r2SCAN+U gives Ti2VO6 (P42/mnm) an effective mass of electrons in the (001) plane of 4.4 m_e and a c-axis electron effective mass of 4.5 m_e.

r2SCAN+rVV10 predicts that K3Ca2USe6 (C2/m) has an electron effective mass along [010] of 3.6 m_e, an effective electron mass in the a direction of 8.3 m_e and an electron effective mass perpendicular to the ab plane of 20 m_e.

DFT (r2SCAN) gives SrGa2TiO6 (C2/c) an effective mass mn* for electrons 17° away from [10−1] of 1.3 m_e, an effective mass mn* for electrons 5° away from [101] of 1.7 m_e and an electron effective mass along [010] of 2.6 m_e.

DFT (r2SCAN) predicts that ZnPtTeO6 (P42nm) has an effective mass of electrons in the (001) plane of 0.43 m_e and a c-axis electron effective mass of 0.73 m_e.